Task: estimate the r2SCAN+SOC result for electrons in the conduction band of barium strontium molybdenum oxide Ba2SrMoO6 (I4/m).
Answer: maximum power factor per unit relaxation time (PF/τ) for Seebeck magnitudes ≥ 100 μV/K at 300 K 11 ×10¹⁰ W/(m K² s)

Task: estimate the r²SCAN result for the Ca-Ag-Zn compound Ca2AgZn (P4/mmm).
Answer: L* 75, CIE 1976 a* coordinate 4, colour coordinate b* 2 and colour coordinate C* (CIELAB) 5

Task: estimate the r²SCAN result for the Ti-Pt-Cu-Zn compound TiPtCu2Zn (P21/m).
Answer: ε″ (interband, 0.5 eV) 44, ε″ (interband, 0.75 eV) 33, ε″ (interband, 1 eV) 38, ε″ (interband, 1.25 eV) 33, ε″ (interband, 1.5 eV) 29 and ε″ (interband, 2 eV) 24

Q: What does r2SCAN+rVV10 give for C12H10CrO3S (P21)?
A: The effective mass of electrons along the crystallographic a axis is 4.5 m_e and the electron effective mass along b is 12 m_e.

Task: estimate the r2SCAN+rVV10 result for the rubidium thallium palladium chloride RbTlPdCl4 (Pmmm).
Answer: computed direct gap Eg,dir with spin-orbit coupling included 1.67 eV

Task: estimate the r²SCAN result for the Mg-Ag-Ga compound Mg3Ag7Ga2 (I4/mmm).
Answer: real part of the dielectric constant at a wavelength of 633 nm -9.1 and optical dielectric constant (imaginary part, 633 nm) 13

Q: What does r²SCAN give for the (1 1 0) surface plane of Sm-Ir compound Sm5Ir2 (C2/c) (terminated by Sm over Ir)?
A: The tensile surface stress τ averaged over in-plane directions is 0.6 N/m.

Q: What does r²SCAN give for the strontium iron germanide SrFe2Ge2 (C2/m)?
A: The shear modulus is 47.6 GPa, the E is 116 GPa, the lateral contraction ratio ν is 0.22, the ρ is 6.13 g/cm3, the bulk modulus B is 67.4 GPa and the universal anisotropy index A^U is 0.57.

Task: estimate the GGA-PBEsol result for the Ti-Nb-Zn compound Ti2NbZn (I4/mmm).
Answer: electronic density of states near the Fermi level (within about 0.2 eV) 1.064 states/eV per atom, average band velocity magnitude at EF 2.772 10⁵ m/s, Voigt–Reuss–Hill shear modulus 49.67 GPa, Hill-averaged Young's modulus 132.8 GPa, C11 176.2 GPa and C12 135.3 GPa

Task: estimate the strained cells' stresses (r2SCAN+rVV10) result for CsNO3 (Pmmn).
Answer: longitudinal elastic constant supplied to AMSET 41 GPa

Task: estimate the r²SCAN result for Y6CO3N2 (C2/m).
Answer: volume 15 Å3/atom

Q: What does the study of doping limits (r2SCAN, against HSE06's band edges) give for the magnesium zinc oxide MgZnO2 (I41/amd)?
A: The lowest Fermi level attainable by p-type doping, referenced to the VBM is 0.01 eV, the n-type doping limit below the CBM is 0.50 eV and the lower of the two doping limits, each measured into the gap from its band edge is 0.01 eV.

Task: estimate the r²SCAN result for CsRb2ZnH5 (I4/mcm).
Answer: distance to the convex hull 2 meV atom⁻¹, cohesive energy per atom 2.02 eV/atom and ρ 3.32 g/cm3

Task: estimate the r2SCAN+SOC result for the Ni-Pd-Ga compound NiPd14Ga (Amm2).
Answer: theoretical (BH)_max 10 kJ/m³ and spin magnetisation 0.23 T

Task: estimate the r²SCAN result for LaRh6SiAs3 (P-6m2).
Answer: formation enthalpy -0.9 eV/atom

Q: What does r2SCAN+rVV10 with HSE06 band edges give for Tb_Pr in cesium praseodymium promethium sulfide Cs3Pr2PmS6 (C2/m)?
A: The free-to-bound emission linewidth at 300 K (electron capture in charge state +1) is 0.46 eV.

Task: estimate the r²SCAN result for the (1 0 1) surface plane of tantalum chromium carbide Ta2Cr2C3 (C2/m).
Answer: surface energy 2.0 J m-2

Q: What does r²SCAN give for Vac_Mg^{×} in magnesium zinc nitride MgZn2N2 (P-3m1) (Mg-rich chemical potentials)?
A: The defect formation energy without geometry optimisation is 5.32 eV and the ΔM_tot is 0.0 Bohr magnetons.

Task: estimate the r2SCAN+U result for the strontium calcium cobalt fluoride SrCaCoF7 (Pnma) (300 K).
Answer: frequency at 50% cumulative lattice thermal conductivity for 100 nm grains 79 cm-1 and frequency at 90% cumulative lattice thermal conductivity for 100 nm grains 334 cm-1

Q: What does GGA-PBEsol give for a neutral Ta vacancy (site 1 of 2) in TaNbC2 (P2/m) (24-atom cell)?
A: The electronic density of states near the Fermi level (within about 0.4 eV) is 0.309 states/eV per atom.

Q: What does SCAN+rVV10 give for CsCaCO3F (P-6m2)?
A: The electron effective mass is 0.52 m_e.

Q: What does r²SCAN give for the Y-Cu-Sn compound Y3Cu6Sn5 (Immm)?
A: The ħω_p is 3.30 eV, the rms Fermi velocity ⟨v_F²⟩^(1/2) is 5.57 ×10⁵ m/s, the interconnect figure of merit ρλ is 26.7 ×10⁻¹⁶ Ω m², the lowest Drude plasma frequency is 2.57 eV, the maximum Drude plasma frequency is 3.81 eV and the ρλ along the most favorable axis is 19.8 ×10⁻¹⁶ Ω m².

Q: What does r2SCAN+rVV10 give for Cs6MnTe4 (P63mc)?
A: The magnetization is 0.11 T.

Q: What does r²SCAN give for RhSbSe (P213)?
A: The ρ is 8.36 g/cm3, the decomposition energy (negative if stable) is -126 meV atom⁻¹ and the cohesive energy per atom is 4.14 eV/atom.
When it is measured, the density is 8.56 g/cm³ (pyrite type, 298 K, ordered, X-ray density).